First-principles data

r²SCAN+rVV10 run on PbGaF7 in C2/m, monoclinic finished: unit-cell volume = 421.9 Å³, number of formula units Z = 4
PET-OMat-S+D3(BJ) (machine-learned potential) run on Cd4S2TeSe in I-42m, tetragonal finished: conventional cell volume = 452.3 Å³, number of formula units Z = 2
LDA run on Sc2InF7 in Cmmm, orthorhombic finished: cell volume V = 268.8 Å³, number of atoms in the cell = 20
PBE run on ZrWGe in P3m1, trigonal finished: cell volume = 56.81 Å³, number of atoms in the cell = 3
PET-OMat-S (machine-learned potential) run on TiTa8 in I4/mmm, tetragonal finished: unit cell volume = 326.2 Å³, number of atoms in the cell = 18
rev-vdW-DF2 run on SnCuO2 in P4mm, tetragonal finished: unit cell volume = 62.10 Å³, number of atoms in the cell = 4
LDA run on NaMgAs in P4/nmm finished: unit cell volume (6 atoms) = 130.8 Å³, volume per atom = 21.80 Å³
PET-OMat-S (machine-learned potential) run on Zr3RhGa5 in P-62m finished: unit cell volume (9 atoms) = 158.3 Å³, volume per atom = 17.59 Å³
r²SCAN run on Cu3TaPdTe4 in P-42m finished: unit cell volume = 219.0 Å³, number of formula units Z = 1
r²SCAN run on MgSc2Zr in P4/mmm, tetragonal finished: unit-cell volume = 95.16 Å³, number of formula units Z = 1
revTPSS run on PtSb4 in Ccce, orthorhombic finished: unit cell volume (Z = 4) = 492.8 Å³
PBEsol run on HgZn3S2Se2 in Cmm2, orthorhombic finished: unit cell volume (16 atoms) = 354.8 Å³
HSE06 run on SrMgGe2O6 in R3, rhombohedral finished: cell volume V (hexagonal axes) = 330.3 Å³, number of atoms in the cell = 30, volume per atom = 11.01 Å³
HSE12s run on Li3Ga in Fm-3m, cubic finished: cell volume V = 259.4 Å³, number of formula units Z = 4
PET-OMAD-S (machine-learned potential) run on Pb in Fm-3m, cubic finished: unit cell volume (4 atoms) = 120.2 Å³, volume per atom = 30.06 Å³
PBEsol run on Ta2C in P-31m, trigonal finished: volume of the unit cell (Z = 3) = 122.3 Å³, volume per atom = 13.59 Å³
r²SCAN+rVV10 run on GeAs2-type SiP2 finished: cell volume V = 495.8 Å³, number of formula units Z = 8, volume per atom = 20.66 Å³
PBEsol run on Au2Pb in I4_1/amd, tetragonal finished: volume of the conventional unit cell (12 atoms) = 251.6 Å³, volume per atom = 20.97 Å³
SOGGA11 run on SrHfO3 in R-3, rhombohedral finished: unit cell volume (hexagonal axes) = 466.8 Å³, number of formula units Z = 6, volume per atom = 15.56 Å³
SCAN+rVV10 run on B2 MnRh finished: volume of the unit cell (Z = 1) = 27.14 Å³
PBE run on SrNb3S6 in R3m, rhombohedral finished: conventional cell volume (hexagonal axes) = 590.4 Å³, number of formula units Z = 3
PBE run on chalcopyrite MgSiN2 finished: unit cell volume = 173.1 Å³, number of formula units Z = 4
GFN1-xTB (tight binding) run on SiSn in Pmma, orthorhombic finished: unit cell volume = 107.5 Å³, number of formula units Z = 2, volume per atom = 26.87 Å³
r²SCAN run on Y3ZrAs4 in Cmmm, orthorhombic finished: unit cell volume = 373.6 Å³, number of atoms in the cell = 16
r²SCAN run on RhGaAl in C222_1, orthorhombic finished: unit cell volume (12 atoms) = 187.8 Å³
PBEsol run on MnTe in P6_3/mmc, hexagonal finished: conventional cell volume = 85.99 Å³, number of formula units Z = 2, volume per atom = 21.50 Å³
r²SCAN run on PbCdF4 in P2/c, monoclinic finished: conventional cell volume = 190.4 Å³, number of atoms in the cell = 12, volume per atom = 15.87 Å³
LDA run on α-Ti finished: unit-cell volume (2 atoms) = 32.11 Å³
EAM (force field) run on WMo2Al in P4_2/mmc, tetragonal finished: conventional cell volume (Z = 2) = 132.3 Å³
r²SCAN+rVV10 run on Ag16In15NbTe24Se8 in P1, triclinic finished: cell volume (Z = 1) = 2036 Å³
r²SCAN+rVV10 run on HgTaO3 in P-31m finished: volume of the conventional unit cell = 180.8 Å³, number of formula units Z = 2
rVV10+U run on Pb2ZrTiO6 in Pmm2 finished: cell volume V = 142.0 Å³, number of atoms in the cell = 10